DFT results

monoclinic Br2ClI3Rb2Zr (No. 8); r2SCAN (remark: doubtful); m_h* (harmonic average over directions) 1.058 m0
cubic HgLiRbTe (No. 216); r2SCAN; m_h* (harmonic average over directions) 0.593 m0; median photon energy of the optical transitions 3.407 eV
orthorhombic In2O3 (No. 36), +3% equibiaxial strain in (001), other strain components zero; HSE06 (remark: doubtful); m_h* (harmonic average over directions) 3.303 m0
monoclinic SSe2 (No. 5); TASK (remark: doubtful); m_h* (harmonic average over directions) 0.504 m0
tetragonal In2O6Sr3 (No. 139), (001)-plane biaxial strain: -0.75%; r2SCAN; m_h* (harmonic average over directions) 0.876 m0; E(ε) − E(0) 1.550 meV per atom; half-trace of the in-plane stress tensor (compression negative) -1.910 GPa
Mo3S4Se2 (Cm), -1.5% biaxial strain in the (001) plane; OFR2; m_h* (harmonic average over directions) 0.880 m0
cubic Li3O4Rb5 (No. 215); r2SCAN (remark: doubtful); m_h* (harmonic average over directions) 4.656 m0
monoclinic O3S (No. 14), +2% uniaxial strain parallel to [001]; rev-vdW-DF2; m_h* (harmonic average over directions) 3.944 m0; E(ε) − E(0) -0.081 meV per atom; stress along the uniaxial loading direction (positive for tension) 0.363 GPa
cubic InIrMgZr (No. 216); r2SCAN; m_h* (harmonic average over directions) 0.543 m0
trigonal MgO6P2 (No. 162); EV93; m_h* (harmonic average over directions) 2.666 m0
tetragonal Cs3RbTe2 (No. 115); AK13 (remark: doubtful); m_h* (harmonic average over directions) 3.457 m0
rhombohedral Cd3Mg2SeTe4 (No. 160); r2SCAN; m_h* (harmonic average over directions) 0.338 m0
monoclinic AlGa2N4Sc (No. 6), under 2 GPa; r2SCAN (remark: doubtful); m_h* (harmonic average over directions) 0.661 m0
ScInN2 (R-3m); mBJ; m_h* (harmonic average over directions) 0.486 m0
hexagonal O4PY (No. 180); LAK (remark: doubtful); m_h* (harmonic average over directions) 3.337 m0
WMoO6 (R3m); HSE06 (remark: doubtful); m_h* (harmonic average over directions) 1.617 m0
orthorhombic Cu2F5OP (No. 44); r2SCAN (remark: doubtful: it relaxed to a cell whose proportions differ from the given one's by over 8%); m_h* (harmonic average over directions) 7.771 m0
rhombohedral CdK2P2Rb2 (No. 160); r2SCAN; m_h* (harmonic average over directions) 2.613 m0; isotropic shear modulus μ (Hill approximation) 7.52 GPa; aggregate Young's modulus Y (VRH) 19.60 GPa; Rb4CdP2–K4CdP2 mixing energy (R-3m endmembers as reference) 6.848 meV per atom; ν (Hill average) 0.304; isotropic aggregate V_P 3.194 km/s
rhombohedral HgMgSeTe (No. 160); BEEF-vdW (remark: doubtful: the gap is so narrow that the bands may be inverted); m_h* (harmonic average over directions) 0.082 m0
rhombohedral HITeTi (No. 160); r2SCAN; m_h* (harmonic average over directions) 0.832 m0
zinc-blende GaN, -1.6% uniaxial strain parallel to [110]; LDA; m_h* (harmonic average over directions) 0.375 m0; E(ε) − E(0) 2.817 meV per atom; stress along the uniaxial loading direction (positive for tension) -4.665 GPa [expt.: unstrained GaN (zincblende, wurtzite): hole mass = 0.6 m_e (300 K)]
orthorhombic O4Pb3 (No. 55); mTASK; m_h* (harmonic average over directions) 0.555 m0
RbYIn2I6 (R3); r2SCAN; m_h* (harmonic average over directions) 0.800 m0
C2H6Hg (P21/c), at 1 GPa; MS0 (remark: doubtful); m_h* (harmonic average over directions) 2.846 m0